| Compound | Space group | Case | Method | Remark | Result |
|---|---|---|---|---|---|
| BaCu<sub>2</sub>GeS<sub>4</sub> | No. 152 | p-type conduction | HSE06 + spin-orbit coupling | - | thermopower S with 1e+18 carriers/cm³ at 600 K 616 μV/K; thermopower S with 1e+19 carriers/cm³ at 600 K 418 μV/K; thermopower S with 1e+20 carriers/cm³ at 600 K 226 μV/K; thermopower S with 1e+21 carriers/cm³ at 600 K 89 μV/K |
| Ba<sub>2</sub>LaAuO<sub>6</sub> | No. 225 | negative charge carriers (e⁻) | HSE06 + spin-orbit coupling | - | thermopower S with 1e+18 carriers/cm³ at 600 K -682 μV/K; thermopower S with 1e+19 carriers/cm³ at 600 K -484 μV/K; thermopower S with 1e+20 carriers/cm³ at 600 K -286 μV/K; thermopower S with 1e+21 carriers/cm³ at 600 K -94 μV/K |
| Li14P2O3N6 | P-3 | electrons | HSE06 + spin-orbit coupling | - | thermopower S with 1e+18 carriers/cm³ at 600 K -639 μV/K; thermopower S with 1e+19 carriers/cm³ at 600 K -443 μV/K; thermopower S with 1e+20 carriers/cm³ at 600 K -260 μV/K; thermopower S with 1e+21 carriers/cm³ at 600 K -110 μV/K |
| rock salt SrSe | No. 225 | negative charge carriers (e⁻) | r²SCAN + spin-orbit coupling | - | thermopower S with 1e+18 carriers/cm³ at 600 K -581 μV/K; thermopower S with 1e+19 carriers/cm³ at 600 K -383 μV/K; thermopower S with 1e+20 carriers/cm³ at 600 K -194 μV/K; thermopower S with 1e+21 carriers/cm³ at 600 K -59 μV/K |
| La<sub>6</sub>Al<sub>2</sub>GeS<sub>14</sub> | No. 143 | p-type conduction | HSE06 + spin-orbit coupling | - | thermopower S with 1e+18 carriers/cm³ at 600 K 606 μV/K; thermopower S with 1e+19 carriers/cm³ at 600 K 409 μV/K; thermopower S with 1e+20 carriers/cm³ at 600 K 224 μV/K; thermopower S with 1e+21 carriers/cm³ at 600 K 79 μV/K |
| zircon ScVO<sub>4</sub> | - | negative charge carriers (e⁻) | r²SCAN + spin-orbit coupling | - | thermopower S with 1e+18 carriers/cm³ at 600 K -601 μV/K; thermopower S with 1e+19 carriers/cm³ at 600 K -403 μV/K; thermopower S with 1e+20 carriers/cm³ at 600 K -213 μV/K; thermopower S with 1e+21 carriers/cm³ at 600 K -70 μV/K |
| cubic Ba<sub>2</sub>BiSbO<sub>6</sub> | - | p-type conduction | r²SCAN + spin-orbit coupling | - | thermopower S with 1e+18 carriers/cm³ at 600 K 695 μV/K; thermopower S with 1e+19 carriers/cm³ at 600 K 497 μV/K; thermopower S with 1e+20 carriers/cm³ at 600 K 300 μV/K; thermopower S with 1e+21 carriers/cm³ at 600 K 109 μV/K |
| BaLaAlO<sub>4</sub> | No. 19 | p-type conduction | HSE06 + spin-orbit coupling | - | thermopower S with 1e+18 carriers/cm³ at 600 K 802 μV/K; thermopower S with 1e+19 carriers/cm³ at 600 K 604 μV/K; thermopower S with 1e+20 carriers/cm³ at 600 K 406 μV/K; thermopower S with 1e+21 carriers/cm³ at 600 K 208 μV/K |
| tetragonal PbTiO3 | P4mm | holes | r²SCAN + spin-orbit coupling | - | thermopower S with 1e+18 carriers/cm³ at 600 K 581 μV/K; thermopower S with 1e+19 carriers/cm³ at 600 K 383 μV/K; thermopower S with 1e+20 carriers/cm³ at 600 K 195 μV/K; thermopower S with 1e+21 carriers/cm³ at 600 K 62 μV/K |
| BaCaAg<sub>2</sub>P<sub>2</sub> | No. 164 | negative charge carriers (e⁻) | r²SCAN + spin-orbit coupling | The undoped crystal's own electrons and holes change the coefficient by 10 μV/K or more up to 10¹⁸ per cm³ at 300 K, up to 10¹⁹ at 600 K and up to 10²⁰ at 900 K, and the second set's often at heavier doping and lower temperature too. Those values, of which some even have their sign reversed, hang on the gap, and on giving electrons and holes the same relaxation time. r2SCAN usually makes a gap too narrow. HSE06 gives these bands a gap of 0.55 eV | thermopower S with 1e+18 carriers/cm³ at 600 K 100 μV/K; thermopower S with 1e+19 carriers/cm³ at 600 K -190 μV/K; thermopower S with 1e+20 carriers/cm³ at 600 K -261 μV/K; thermopower S with 1e+21 carriers/cm³ at 600 K -103 μV/K |
| ordered Hg<sub>0.5</sub>Cd<sub>0.5</sub>Te | No. 31 | negative charge carriers (e⁻) | r²SCAN + spin-orbit coupling | The undoped crystal's own electrons and holes change the coefficient by 10 μV/K or more up to 10¹⁸ per cm³ at 600 K and up to 10¹⁸ at 900 K, and the second set's often at heavier doping and lower temperature too. Those values hang on the gap, and on giving electrons and holes the same relaxation time. r2SCAN usually makes a gap too narrow. HSE06 gives these bands a gap of 0.45 eV | thermopower S with 1e+18 carriers/cm³ at 600 K -127 μV/K; thermopower S with 1e+19 carriers/cm³ at 600 K -77 μV/K |
| In2AsP | P-4m2 | electrons | r²SCAN + spin-orbit coupling | The undoped crystal's own electrons and holes change the coefficient by 10 μV/K or more up to 10¹⁸ per cm³ at 900 K, and the second set's often at heavier doping and lower temperature too. Those values hang on the gap, and on giving electrons and holes the same relaxation time. r2SCAN usually makes a gap too narrow. HSE06 gives these bands a gap of 0.81 eV | thermopower S with 1e+18 carriers/cm³ at 600 K -210 μV/K; thermopower S with 1e+19 carriers/cm³ at 600 K -81 μV/K |
| CoTaTe<sub>2</sub> | No. 156 | negative charge carriers (e⁻) | r²SCAN + spin-orbit coupling | The undoped crystal's own electrons and holes change the coefficient by 10 μV/K or more up to 10¹⁹ per cm³ at 600 K and up to 10²⁰ at 900 K, and the second set's often at heavier doping and lower temperature too. Those values, of which some even have their sign reversed, hang on the gap, and on giving electrons and holes the same relaxation time. r2SCAN usually makes a gap too narrow. HSE06 gives these bands a gap of 0.70 eV | thermopower S with 1e+18 carriers/cm³ at 600 K -48 μV/K; thermopower S with 1e+19 carriers/cm³ at 600 K -353 μV/K; thermopower S with 1e+20 carriers/cm³ at 600 K -353 μV/K; thermopower S with 1e+21 carriers/cm³ at 600 K -184 μV/K |
| Cu2SnSe2S | Cmc21 | holes | r²SCAN + spin-orbit coupling | The undoped crystal's own electrons and holes change the coefficient by 10 μV/K or more up to 10¹⁹ per cm³ at 300 K, up to 10²⁰ at 600 K and up to 10²⁰ at 900 K, and the second set's often at heavier doping and lower temperature too. Those values, of which some even have their sign reversed, hang on the gap, and on giving electrons and holes the same relaxation time. r2SCAN usually makes a gap too narrow. HSE06 gives these bands a gap of 0.43 eV | thermopower S with 1e+18 carriers/cm³ at 600 K -71 μV/K; thermopower S with 1e+19 carriers/cm³ at 600 K -35 μV/K; thermopower S with 1e+20 carriers/cm³ at 600 K 194 μV/K; thermopower S with 1e+21 carriers/cm³ at 600 K 129 μV/K |
| chalcostibite CuSbS<sub>2</sub> | - | negative charge carriers (e⁻) | r²SCAN + spin-orbit coupling | The undoped crystal's own electrons and holes change the coefficient by 10 μV/K or more up to 10¹⁸ per cm³ at 900 K, and the second set's often at heavier doping and lower temperature too. Those values hang on the gap, and on giving electrons and holes the same relaxation time. r2SCAN usually makes a gap too narrow | thermopower S with 1e+18 carriers/cm³ at 600 K -712 μV/K; thermopower S with 1e+19 carriers/cm³ at 600 K -514 μV/K; thermopower S with 1e+20 carriers/cm³ at 600 K -318 μV/K; thermopower S with 1e+21 carriers/cm³ at 600 K -131 μV/K |
| β-Ca<sub>3</sub>Al<sub>2</sub>N<sub>4</sub> | - | p-type conduction | HSE06 + spin-orbit coupling | - | thermopower S with 1e+18 carriers/cm³ at 600 K 665 μV/K; thermopower S with 1e+19 carriers/cm³ at 600 K 467 μV/K; thermopower S with 1e+20 carriers/cm³ at 600 K 274 μV/K; thermopower S with 1e+21 carriers/cm³ at 600 K 112 μV/K |
| Sn<sub>2</sub>OF<sub>5</sub> | No. 12 | p-type conduction | HSE06 + spin-orbit coupling | - | thermopower S with 1e+18 carriers/cm³ at 600 K 762 μV/K; thermopower S with 1e+19 carriers/cm³ at 600 K 564 μV/K; thermopower S with 1e+20 carriers/cm³ at 600 K 366 μV/K; thermopower S with 1e+21 carriers/cm³ at 600 K 165 μV/K |
| LaVO<sub>4</sub> | No. 125 | negative charge carriers (e⁻) | HSE06 + spin-orbit coupling | - | thermopower S with 1e+18 carriers/cm³ at 600 K -629 μV/K; thermopower S with 1e+19 carriers/cm³ at 600 K -432 μV/K; thermopower S with 1e+20 carriers/cm³ at 600 K -246 μV/K; thermopower S with 1e+21 carriers/cm³ at 600 K -114 μV/K |
| YBiSn<sub>2</sub>O<sub>7</sub> | No. 74 | negative charge carriers (e⁻) | r²SCAN + spin-orbit coupling | - | thermopower S with 1e+18 carriers/cm³ at 600 K -550 μV/K; thermopower S with 1e+19 carriers/cm³ at 600 K -354 μV/K; thermopower S with 1e+20 carriers/cm³ at 600 K -180 μV/K; thermopower S with 1e+21 carriers/cm³ at 600 K -74 μV/K |
| cubic ZnIn<sub>2</sub>S<sub>4</sub> | No. 227 | negative charge carriers (e⁻) | r²SCAN + spin-orbit coupling | - | thermopower S with 1e+18 carriers/cm³ at 600 K -382 μV/K; thermopower S with 1e+19 carriers/cm³ at 600 K -213 μV/K; thermopower S with 1e+20 carriers/cm³ at 600 K -144 μV/K |
| Sr<sub>2</sub>InGaS<sub>5</sub> | No. 36 | p-type conduction | r²SCAN + spin-orbit coupling | - | thermopower S with 1e+18 carriers/cm³ at 600 K 726 μV/K; thermopower S with 1e+19 carriers/cm³ at 600 K 528 μV/K; thermopower S with 1e+20 carriers/cm³ at 600 K 333 μV/K; thermopower S with 1e+21 carriers/cm³ at 600 K 162 μV/K |
| TiSnO<sub>3</sub> | No. 11 | p-type conduction | r²SCAN + spin-orbit coupling | - | thermopower S with 1e+18 carriers/cm³ at 600 K 661 μV/K; thermopower S with 1e+19 carriers/cm³ at 600 K 463 μV/K; thermopower S with 1e+20 carriers/cm³ at 600 K 268 μV/K; thermopower S with 1e+21 carriers/cm³ at 600 K 102 μV/K |
| KTlCl4 | I41/a | holes | HSE06 + spin-orbit coupling | The holes are so heavy that they may hop rather than move in bands, which the calculation assumes | thermopower S with 1e+18 carriers/cm³ at 600 K 811 μV/K; thermopower S with 1e+19 carriers/cm³ at 600 K 612 μV/K; thermopower S with 1e+20 carriers/cm³ at 600 K 414 μV/K; thermopower S with 1e+21 carriers/cm³ at 600 K 218 μV/K |
| chalcopyrite InGaP2 | I-42d | electrons | r²SCAN + spin-orbit coupling | - | thermopower S with 1e+18 carriers/cm³ at 600 K -335 μV/K; thermopower S with 1e+19 carriers/cm³ at 600 K -188 μV/K; thermopower S with 1e+20 carriers/cm³ at 600 K -173 μV/K |